{"compound": "monoclinic AsCuO6Sb", "space_group": "C2/c", "method": "r²SCAN+U", "sizes of spin moments (with spin-orbit coupling, Cu) [μB]": 0.76}
{"compound": "Li2MnSn3O8", "space_group": "R-3m", "method": "r²SCAN+U", "sizes of spin moments (with spin-orbit coupling, Mn) [μB]": 4.27}
{"compound": "LiAcMn2H8", "space_group": "R-3", "method": "DFT (r2SCAN)", "sizes of spin moments (with spin-orbit coupling, Mn) [μB]": 3.30}
{"compound": "La5U2S12", "space_group": "C2/m", "method": "r²SCAN+rVV10", "sizes of spin moments (with spin-orbit coupling, U) [μB]": 1.39}
{"compound": "orthorhombic ordered TiI0.5Br1.5", "space_group": "Pmn21", "method": "r²SCAN+U+rVV10", "sizes of spin moments (with spin-orbit coupling, Ti) [μB]": 1.62}
{"compound": "Ba2MnScTe5", "space_group": "Cmc21", "method": "r²SCAN+rVV10", "sizes of spin moments (with spin-orbit coupling, Mn) [μB]": 4.07, "net spin moment (with spin-orbit coupling) [μB per formula unit]": 4.09}
{"compound": "trigonal BiCrO6Te", "space_group": "P-31c", "method": "r²SCAN+U", "sizes of spin moments (with spin-orbit coupling, Cr) [μB]": 2.42}
{"compound": "monoclinic Bi5Co2Hf4", "space_group": "P2/m", "method": "r²SCAN+rVV10", "sizes of spin moments (with spin-orbit coupling, Co) [μB]": 0.67}
{"compound": "orthorhombic Al2FeGaIr2Ti3", "space_group": "Amm2", "method": "DFT (r2SCAN)", "sizes of spin moments (with spin-orbit coupling, Fe) [μB]": 2.14, "net spin moment (with spin-orbit coupling) [μB per formula unit]": 1.81}
{"compound": "La3OsO7", "space_group": "Cmcm", "method": "DFT (r2SCAN)", "sizes of spin moments (with spin-orbit coupling, Os) [μB]": 1.27}
{"compound": "monoclinic La3N6Pa2U", "space_group": "C2/m", "method": "DFT (r2SCAN)", "sizes of spin moments (with spin-orbit coupling, U) [μB]": 1.02}
{"compound": "rhombohedral Np3Rb4S8U", "space_group": "R-3m", "method": "r²SCAN+rVV10", "sizes of spin moments (with spin-orbit coupling, U) [μB]": 2.35, "sizes of spin moments (with spin-orbit coupling, Np) [μB]": 3.52}
{"compound": "orthorhombic O4Sr2U", "space_group": "Pbam", "method": "r²SCAN+U", "sizes of spin moments (with spin-orbit coupling, U) [μB]": 1.52}
{"compound": "tetragonal AmCs3F8", "space_group": "I4/mmm", "method": "DFT (r2SCAN)", "sizes of spin moments (with spin-orbit coupling, Am) [μB]": 3.59, "net spin moment (with spin-orbit coupling) [μB per formula unit]": 3.83}
{"compound": "CaPbMnBr6", "space_group": "P-31c", "method": "r²SCAN+U+rVV10", "sizes of spin moments (with spin-orbit coupling, Mn) [μB]": 4.56}
{"compound": "trigonal CmCuZnP2", "space_group": "P3m1", "method": "DFT (r2SCAN)", "sizes of spin moments (with spin-orbit coupling, Cm) [μB]": 6.52, "net spin moment (with spin-orbit coupling) [μB per formula unit]": 6.83}